Computed values

Ta<sub>2</sub>SbAsO<sub>10</sub> in P-4, tetragonal by r2SCAN (remark: doubtful: two programs disagree under PBEsol) → birefringence (n<sub>e</sub> − n<sub>o</sub>) 0.032